Compound; Space group; Functional; Result
Li3AuZnAlAs3; C2221; r²SCAN; calculated direct gap E_g^dir 0.72 eV
Cs2PuI4Cl2; C2/m; HSE06; calculated direct gap E_g^dir 1.60 eV
AgHg2InSe4; I-42m; HSE06; calculated direct gap E_g^dir 0.36 eV
CsNbMoO6; P3; HSE06; "calculated direct gap E_g^dir 4.65 eV; calculated E_g (with SOC) 4.46 eV"
RaTcF6; R-3m; r²SCAN; "calculated direct gap E_g^dir 2.71 eV; calculated E_g (with SOC) 2.64 eV"
Ba3Te2O9; R-3c; HSE06; calculated direct gap E_g^dir 4.54 eV
TlPF6; Pa-3; HSE06; "calculated direct gap E_g^dir 7.55 eV; calculated E_g (with SOC) 7.11 eV"
ZnVO3; P-1; HSE06; calculated direct gap E_g^dir 2.84 eV